At the r2SCAN+U level, trigonal K2CuMoF6 [P-3m1, #164] shows a largest atomic moment of 1.72 μB, a magnetisation of 0.00 T and a lead of parallel spins over the best other order of -5 meV per magnetic atom.

According to r2SCAN+rVV10, trigonal Ni2Fe(CN)6 [P-31m, #162] has a largest atomic moment of 1.60 μB, a magnetisation of 0.26 T and a lead of parallel spins over the best other order of 1 meV per magnetic atom.

According to r2SCAN+U+rVV10, monoclinic Tl2CoBr4 [P2_1/m, #11] has a largest atomic moment of 2.58 μB, a magnetisation of 0.00 T and a lead of parallel spins over the best other order of -2 meV per magnetic atom.

According to r²SCAN, GdYTi3N5 [R3m] (remark: the magnetic order is undecided) has a largest atomic moment of 6.88 μB, a magnetisation of 0.00 T and a size of the spin polarisation at Fermi level of 0.0 %.